Computed values

When the Sb_{Ge} defect in high-temperature BaGeO₃ is calculated with DD-RSH-CAM, the (+/0) level relative to the valence band maximum is 5.36 eV, the (+/0) level's depth below the conduction band minimum is 2.27 eV, the (0/-) level relative to the valence band maximum is 5.52 eV and the (0/-) level's depth below the conduction band minimum is 2.10 eV.